Calculated properties

r²SCAN+rVV10 predicts that Ni₃IrTe₈ in C2/m, No. 12 has an occupation n_5p per Te atom of 4.2 and a tellurium 5p band centre (filled states only, Fermi level at zero) of -3.61 eV.
r2SCAN meta-GGA gives Ca3Ni4Al2 in C2/m an occupation n_3d per Ni atom of 9.0, a nickel 3d band centre (filled states only, Fermi level at zero) of -1.70 eV, an occupation n_3p per Al atom of 2.8 and an aluminum 3p band centre (filled states only, Fermi level at zero) of -2.62 eV.
r²SCAN+rVV10 predicts that Rb2HgGa2Cl6 in P-1 has an occupation n_4p per Ga atom of 1.6, an occupation n_3p per Cl atom of 5.5 and a VBM-referenced center of mass of the occupied Cl 3p partial DOS of -2.60 eV.
r2SCAN meta-GGA gives VMoSb₄ in Cm, No. 8 an occupation n_5p per Sb atom of 3.3 and an antimony 5p band centre (filled states only, Fermi level at zero) of -3.72 eV.
r2SCAN meta-GGA gives YCo4Zn8 in I4/mmm an occupation n_4d per Y atom of 2.7, an yttrium 4d band centre (filled states only, Fermi level at zero) of -2.60 eV, an occupation n_3d per Co atom of 8.0, a cobalt 3d band centre (filled states only, Fermi level at zero) of -2.25 eV, an occupation n_3d per Zn atom of 10 and a zinc 3d band centre (filled states only, Fermi level at zero) of -7.50 eV.
r²SCAN+rVV10 predicts that KLiZrSe3 in P21/m has an occupation n_3p per K atom of 6.0, a VBM-referenced center of mass of the occupied K 3p partial DOS of -13.38 eV, an occupation n_4d per Zr atom of 2.6, an occupation n_4p per Se atom of 4.9 and a VBM-referenced center of mass of the occupied Se 4p partial DOS of -1.89 eV.
r2SCAN meta-GGA predicts that La₂Ag₃ZnSn₄ in P-4m2, No. 115 has an occupation n_3d per Zn atom of 10, a zinc 3d band centre (filled states only, Fermi level at zero) of -7.65 eV, an occupation n_5s per Sn atom of 1.5, a tin 5s band centre (filled states only, Fermi level at zero) of -7.62 eV, an occupation n_5p per Sn atom of 3.1 and a tin 5p band centre (filled states only, Fermi level at zero) of -2.85 eV.
r2SCAN meta-GGA predicts that NbVFe₂Sb₂ in Pm, No. 6 has an occupation n_5s per Sb atom of 1.5, an antimony 5s band centre (filled states only, Fermi level at zero) of -10.54 eV, an occupation n_5p per Sb atom of 3.6 and an antimony 5p band centre (filled states only, Fermi level at zero) of -4.09 eV.
r2SCAN meta-GGA gives ZrTiPd₁₄ in P4/mmm, No. 123 an occupation n_4d per Zr atom of 2.7, a zirconium 4d band centre (filled states only, Fermi level at zero) of -3.25 eV, an occupation n_3d per Ti atom of 2.6, a titanium 3d band centre (filled states only, Fermi level at zero) of -2.57 eV, an occupation n_4d per Pd atom of 9.3 and a palladium 4d band centre (filled states only, Fermi level at zero) of -2.71 eV.
r²SCAN+rVV10 predicts that Cs₂AgAuCl₆ in I4/mmm, No. 139 has an occupation n_3p per Cl atom of 5.5 and a VBM-referenced center of mass of the occupied Cl 3p partial DOS of -2.65 eV.
r²SCAN+rVV10 predicts that Ca₃MgNi₂ in C2/m, No. 12 has an occupation n_3d per Ni atom of 9.1 and a nickel 3d band centre (filled states only, Fermi level at zero) of -1.68 eV.
r2SCAN meta-GGA gives Cr₂Mn₂₁C₆ in P1, No. 1 an occupation n_3d per Cr atom of 5.0, a chromium 3d band centre (filled states only, Fermi level at zero) of -2.59 eV, an occupation n_3d per Mn atom of 5.7, a manganese 3d band centre (filled states only, Fermi level at zero) of -2.83 eV, an occupation n_2p per C atom of 3.6 and a carbon 2p band centre (filled states only, Fermi level at zero) of -5.23 eV.
r2SCAN meta-GGA predicts that Ca3B2N4 in Immm has an occupation n_2p per B atom of 1.5, a VBM-referenced center of mass of the occupied B 2p partial DOS of -3.80 eV, an occupation n_2p per N atom of 4.4 and a VBM-referenced center of mass of the occupied N 2p partial DOS of -2.80 eV.
r²SCAN+rVV10 predicts that YCuBi₂ in P4/nmm, No. 129 has an occupation n_6p per Bi atom of 3.6 and a bismuth 6p band centre (filled states only, Fermi level at zero) of -3.19 eV.
r2SCAN meta-GGA gives BaAg₃In₂ in Cmcm, No. 63 an occupation n_5p per Ba atom of 6.0, a barium 5p band centre (filled states only, Fermi level at zero) of -14.26 eV, an occupation n_4d per Ag atom of 9.8, a silver 4d band centre (filled states only, Fermi level at zero) of -5.07 eV, an occupation n_5s per In atom of 1.3 and an indium 5s band centre (filled states only, Fermi level at zero) of -5.90 eV.
r2SCAN meta-GGA gives Ba₃Bi₂CdO₉ in P-3m1, No. 164 an occupation n_4d per Cd atom of 9.9, a cadmium 4d band centre (filled states only, Fermi level at zero) of -6.22 eV, an occupation n_2p per O atom of 5.2 and an oxygen 2p band centre (filled states only, Fermi level at zero) of -1.69 eV.
r2SCAN meta-GGA predicts that ZrCoBi in F-43m, No. 216 has an occupation n_4d per Zr atom of 3.1, a VBM-referenced center of mass of the occupied Zr 4d partial DOS of -1.76 eV, an occupation n_3d per Co atom of 8.1, a VBM-referenced center of mass of the occupied Co 3d partial DOS of -1.03 eV, an occupation n_6s per Bi atom of 1.6 and a VBM-referenced center of mass of the occupied Bi 6s partial DOS of -11.29 eV.
r2SCAN meta-GGA predicts that Sc₆As₃P₂Se in C2/m, No. 12 has an occupation n_3p per P atom of 4.1, a phosphorus 3p band centre (filled states only, Fermi level at zero) of -3.14 eV, an occupation n_4p per Se atom of 4.8 and a selenium 4p band centre (filled states only, Fermi level at zero) of -4.68 eV.
r2SCAN meta-GGA predicts that YbCuBi in P6₃/mmc, No. 194 has an occupation n_5d per Yb atom of 1.8, an occupation n_4f per Yb atom of 13.9, an ytterbium 4f band centre (filled states only, Fermi level at zero) of -0.30 eV, an occupation n_3d per Cu atom of 9.8, a copper 3d band centre (filled states only, Fermi level at zero) of -3.45 eV and an occupation n_6s per Bi atom of 1.5.
r2SCAN meta-GGA gives Ta₄NbW₃ in Pmmm, No. 47 an occupation n_5d per Ta atom of 4.0, a tantalum 5d band centre (filled states only, Fermi level at zero) of -2.01 eV, an occupation n_4d per Nb atom of 4.3, a niobium 4d band centre (filled states only, Fermi level at zero) of -1.80 eV, an occupation n_5d per W atom of 5.0 and a tungsten 5d band centre (filled states only, Fermi level at zero) of -2.01 eV.
r²SCAN+U predicts that Cs4CuGe2O7 in P-1 has an occupation n_4p per Ge atom of 1.0, a VBM-referenced center of mass of the occupied Ge 4p partial DOS of -4.03 eV, an occupation n_2p per O atom of 5.1 and a VBM-referenced center of mass of the occupied O 2p partial DOS of -2.24 eV.
r2SCAN meta-GGA predicts that Y₃Mg₃Rh₂Ga in P-62m, No. 189 has an occupation n_4p per Ga atom of 3.4 and a gallium 4p band centre (filled states only, Fermi level at zero) of -2.16 eV.
r2SCAN meta-GGA predicts that TaNb₁₂Sb₃ in Pmmm, No. 47 has an occupation n_5d per Ta atom of 3.8, a tantalum 5d band centre (filled states only, Fermi level at zero) of -1.89 eV, an occupation n_4d per Nb atom of 4.4, a niobium 4d band centre (filled states only, Fermi level at zero) of -1.91 eV, an occupation n_5s per Sb atom of 1.3 and an antimony 5s band centre (filled states only, Fermi level at zero) of -10.68 eV.
r2SCAN meta-GGA predicts that Sr₃Zn₂ in Immm, No. 71 has an occupation n_3d per Zn atom of 10 and a zinc 3d band centre (filled states only, Fermi level at zero) of -7.33 eV.
r²SCAN+rVV10 predicts that AuMo₆Se₆ in C2/m, No. 12 has an occupation n_5d per Au atom of 9.6, a gold 5d band centre (filled states only, Fermi level at zero) of -3.56 eV, an occupation n_4d per Mo atom of 5.1, a molybdenum 4d band centre (filled states only, Fermi level at zero) of -2.31 eV, an occupation n_4p per Se atom of 4.4 and a selenium 4p band centre (filled states only, Fermi level at zero) of -3.13 eV.
r²SCAN+U predicts that Na₃SmMn₃O₃(AsO₄)₃ in P6₃/m, No. 176 has an occupation n_4p per As atom of 1.2, a VBM-referenced center of mass of the occupied As 4p partial DOS of -6.06 eV, an occupation n_2p per O atom of 5.0 and a VBM-referenced center of mass of the occupied O 2p partial DOS of -3.66 eV.
r2SCAN meta-GGA predicts that TaNb2W2Mo4 in C2/m has an occupation n_5d per Ta atom of 3.9, a tantalum 5d band centre (filled states only, Fermi level at zero) of -2.12 eV, an occupation n_4d per Nb atom of 4.3, a niobium 4d band centre (filled states only, Fermi level at zero) of -2.12 eV, an occupation n_5d per W atom of 4.8 and a tungsten 5d band centre (filled states only, Fermi level at zero) of -2.59 eV.
r2SCAN meta-GGA predicts that RbZn₂(SeO₃)₂(OH) in P-1, No. 2 has an occupation n_4p per Se atom of 2.1, a VBM-referenced center of mass of the occupied Se 4p partial DOS of -4.63 eV, an occupation n_2p per O atom of 5.1 and a VBM-referenced center of mass of the occupied O 2p partial DOS of -2.59 eV.
r2SCAN meta-GGA gives Y₅Zr₃Ni₁₆As₁₂ in P-62m, No. 189 an occupation n_4s per As atom of 1.5, an arsenic 4s band centre (filled states only, Fermi level at zero) of -12.42 eV, an occupation n_4p per As atom of 3.9 and an arsenic 4p band centre (filled states only, Fermi level at zero) of -4.70 eV.
r2SCAN meta-GGA predicts that In₈GaSn₆ in R-3, No. 148 has an occupation n_5s per In atom of 1.4, an indium 5s band centre (filled states only, Fermi level at zero) of -4.48 eV, an occupation n_5p per In atom of 1.6, an indium 5p band centre (filled states only, Fermi level at zero) of -3.63 eV, an occupation n_4s per Ga atom of 1.3 and a gallium 4s band centre (filled states only, Fermi level at zero) of -5.52 eV.
r2SCAN meta-GGA predicts that Y2Ir3Ge in P63/mmc has an occupation n_4p per Ge atom of 2.8 and a germanium 4p band centre (filled states only, Fermi level at zero) of -4.25 eV.
r2SCAN meta-GGA predicts that Pd₃PtCu₃ in R-3, No. 148 has an occupation n_4d per Pd atom of 9.4, a palladium 4d band centre (filled states only, Fermi level at zero) of -2.65 eV, an occupation n_5d per Pt atom of 9.1, a platinum 5d band centre (filled states only, Fermi level at zero) of -2.97 eV, an occupation n_3d per Cu atom of 9.8 and a copper 3d band centre (filled states only, Fermi level at zero) of -2.28 eV.